First-principles data

| Formula | Symmetry | System | Functional | Defect formation energy [eV] |
|---|---|---|---|---|
| Hf3Ta2NbC6 | P-3m1 | neutral Hf vacancy (site 1 of 2), 36-atom cell, from the pure elements | DFT-PBEsol | 6.9 |
| junitoite (CaZn2Si2O7·H2O) | - | V_Ca^0 defect, Ca-rich limit | DFT (r2SCAN) | 9.8 |